{"compound": "inverse perovskite PbBa3O", "method": "PBEsol", "unit cell volume [Å³]": 160.7, "number of formula units Z": 1}
{"compound": "LaSbO4", "space_group": "P2/c", "method": "r2SCAN", "volume of the unit cell [Å³]": 169.2, "number of atoms in the cell": 12}